First-principles data

Within r2SCAN, HfVPt6 [P4/mmm, tetragonal] is found to have an asymmetry parameter of the electric field gradient at Hf of 0.00, a principal EFG component Vzz at the V site of 0.70 ×10²¹ V/m² and an asymmetry parameter of the electric field gradient at V of 0.00.
AcPtAl2Ge [I4mm, tetragonal] was studied in r2SCAN, where its asymmetry parameter of the electric field gradient at Ge equals 0.00.
Within r2SCAN, K2LuIrO6 [Fm-3m] is found to have an asymmetry parameter of the electric field gradient at O of 0.05, a modulus of the oxygen nuclear quadrupole coupling e²Qq/h of 4.09 MHz and an O NQR frequency ν_NQR (highest line) of 1.23 MHz.
Within r2SCAN, HfAuAl2 [P4/mmm, tetragonal] is found to have an asymmetry parameter of the electric field gradient at Hf of 0.00, a principal EFG component Vzz at the Al site of 2.87 ×10²¹ V/m² and an asymmetry parameter of the electric field gradient at Al of 0.23.
Within r2SCAN, HfPt7Si2 [I4/mmm, tetragonal] is found to have an asymmetry parameter of the electric field gradient at Hf of 0.00 and an asymmetry parameter of the electric field gradient at Si of 0.00.
Within r2SCAN, TaFe2Pt [I-4m2, tetragonal] is found to have an asymmetry parameter of the electric field gradient at Ta of 0.00.